BaPd3O4 (Pm-3n) by MACE-MPA-0 (machine-learned potential) → ν (Hill average) 0.298, longitudinal wave speed cL in a polycrystal 5.364 km s⁻¹, polycrystalline transverse sound velocity 2.875 km s⁻¹, elastic-constant Debye temperature TD 400.1 K